Heusler LiNi2Ge [Fm-3m] by r²SCAN → imaginary part of the interband dielectric function at 3 eV 8.6, imaginary part of the interband dielectric function at 5 eV 8.1
SrIr2Al9 [P6/mmm] by r²SCAN → imaginary part of the interband dielectric function at 3 eV 21, imaginary part of the interband dielectric function at 5 eV 6.6
Ca2PdGe [No. 11] by r²SCAN → imaginary part of the interband dielectric function at 0.5 eV 14, imaginary part of the interband dielectric function at 0.75 eV 14, imaginary part of the interband dielectric function at 1 eV 14, imaginary part of the interband dielectric function at 1.25 eV 26, imaginary part of the interband dielectric function at 1.5 eV 27, imaginary part of the interband dielectric function at 2 eV 13
Zr8C3As2N3 [P-3m1] by r²SCAN → imaginary part of the interband dielectric function at 3 eV 9.2, imaginary part of the interband dielectric function at 5 eV 8.1
Li23Sr6 [No. 225] by r²SCAN → imaginary part of the interband dielectric function at 3 eV 0.72, imaginary part of the interband dielectric function at 5 eV 0.60
Ba3Au3Zn8 [No. 12] by r²SCAN → imaginary part of the interband dielectric function at 3 eV 8.1, imaginary part of the interband dielectric function at 5 eV 4.4
Sr2AgGe [No. 11] by r²SCAN → imaginary part of the interband dielectric function at 3 eV 9.2, imaginary part of the interband dielectric function at 5 eV 4.7
YNi5Si2 [No. 71] by r²SCAN → imaginary part of the interband dielectric function at 0.5 eV 70, imaginary part of the interband dielectric function at 0.75 eV 63, imaginary part of the interband dielectric function at 1 eV 42, imaginary part of the interband dielectric function at 1.25 eV 37, imaginary part of the interband dielectric function at 1.5 eV 29, imaginary part of the interband dielectric function at 2 eV 17
TiCuAl2 [No. 123] by r²SCAN → imaginary part of the interband dielectric function at 0.5 eV 37, imaginary part of the interband dielectric function at 0.75 eV 34, imaginary part of the interband dielectric function at 1 eV 30, imaginary part of the interband dielectric function at 1.25 eV 28, imaginary part of the interband dielectric function at 1.5 eV 26, imaginary part of the interband dielectric function at 2 eV 25
La2Ir4Sn3Ge [P-4m2] by r²SCAN → imaginary part of the interband dielectric function at 0.5 eV 39, imaginary part of the interband dielectric function at 0.75 eV 35, imaginary part of the interband dielectric function at 1 eV 42, imaginary part of the interband dielectric function at 1.25 eV 29, imaginary part of the interband dielectric function at 1.5 eV 22, imaginary part of the interband dielectric function at 2 eV 16
Cu3Ag [No. 65] by r²SCAN → imaginary part of the interband dielectric function at 0.5 eV 11, imaginary part of the interband dielectric function at 0.75 eV 2.9, imaginary part of the interband dielectric function at 1 eV 1.1, imaginary part of the interband dielectric function at 1.25 eV 0.56, imaginary part of the interband dielectric function at 1.5 eV 0.34, imaginary part of the interband dielectric function at 2 eV 5.6
Ti3ZnN [No. 63] by r²SCAN → imaginary part of the interband dielectric function at 0.5 eV 43, imaginary part of the interband dielectric function at 0.75 eV 26, imaginary part of the interband dielectric function at 1 eV 22, imaginary part of the interband dielectric function at 1.25 eV 23, imaginary part of the interband dielectric function at 1.5 eV 29, imaginary part of the interband dielectric function at 2 eV 20
Ca3Ge2Si2 [No. 71] by r²SCAN → imaginary part of the interband dielectric function at 0.5 eV 21, imaginary part of the interband dielectric function at 0.75 eV 26, imaginary part of the interband dielectric function at 1 eV 19, imaginary part of the interband dielectric function at 1.25 eV 9.9, imaginary part of the interband dielectric function at 1.5 eV 7.4, imaginary part of the interband dielectric function at 2 eV 5.7
Nb3AlN [No. 63] by r²SCAN → imaginary part of the interband dielectric function at 3 eV 17, imaginary part of the interband dielectric function at 5 eV 9.4
Nb6PdAu [No. 200] by r²SCAN → imaginary part of the interband dielectric function at 0.5 eV 131, imaginary part of the interband dielectric function at 0.75 eV 98, imaginary part of the interband dielectric function at 1 eV 67, imaginary part of the interband dielectric function at 1.25 eV 51, imaginary part of the interband dielectric function at 1.5 eV 46, imaginary part of the interband dielectric function at 2 eV 33
Ca2La2PdPt2 [No. 12] by r²SCAN → imaginary part of the interband dielectric function at 3 eV 7.8, imaginary part of the interband dielectric function at 5 eV 7.3
Ti12Nb6Ir [No. 148] by r²SCAN → imaginary part of the interband dielectric function at 3 eV 18, imaginary part of the interband dielectric function at 5 eV 9.5
SmCuPb [No. 194] by r²SCAN → imaginary part of the interband dielectric function at 0.5 eV 15, imaginary part of the interband dielectric function at 0.75 eV 18, imaginary part of the interband dielectric function at 1 eV 49, imaginary part of the interband dielectric function at 1.25 eV 29, imaginary part of the interband dielectric function at 1.5 eV 26, imaginary part of the interband dielectric function at 2 eV 14
LaNiAuAl5 [No. 44] by r²SCAN → imaginary part of the interband dielectric function at 0.5 eV 27, imaginary part of the interband dielectric function at 0.75 eV 21, imaginary part of the interband dielectric function at 1 eV 23, imaginary part of the interband dielectric function at 1.25 eV 25, imaginary part of the interband dielectric function at 1.5 eV 26, imaginary part of the interband dielectric function at 2 eV 29
La2Ni4AuSn3 [No. 115] by r²SCAN → imaginary part of the interband dielectric function at 3 eV 9.3, imaginary part of the interband dielectric function at 5 eV 8.4
Cu4AuGa2 [No. 71] by r²SCAN → imaginary part of the interband dielectric function at 3 eV 8.4, imaginary part of the interband dielectric function at 5 eV 6.4
Ca2AuGa7 [No. 99] by r²SCAN → imaginary part of the interband dielectric function at 0.5 eV 40, imaginary part of the interband dielectric function at 0.75 eV 29, imaginary part of the interband dielectric function at 1 eV 20, imaginary part of the interband dielectric function at 1.25 eV 19, imaginary part of the interband dielectric function at 1.5 eV 26, imaginary part of the interband dielectric function at 2 eV 29
La2Ni4AgGe3 [No. 115] by r²SCAN → imaginary part of the interband dielectric function at 3 eV 9.6, imaginary part of the interband dielectric function at 5 eV 7.3
MoMnCo2 [Fm-3m] by r²SCAN → imaginary part of the interband dielectric function at 0.5 eV 26, imaginary part of the interband dielectric function at 0.75 eV 25, imaginary part of the interband dielectric function at 1 eV 28, imaginary part of the interband dielectric function at 1.25 eV 29, imaginary part of the interband dielectric function at 1.5 eV 35, imaginary part of the interband dielectric function at 2 eV 46